First-principles data

r²SCAN+rVV10 gives amorphous Zr0.6La0.4O1.8 (remark: a learned potential made the glass; this method failed its lab check; its conductivities tend to be low) a Allen-Feldman thermal conductivity (600 K) of 0.954 W/(m K).